[DFT (PBEsol)] tetragonal SrTiO3 (I4/mcm, No. 140): volume of the conventional unit cell = 236.6 Å³, number of formula units Z = 4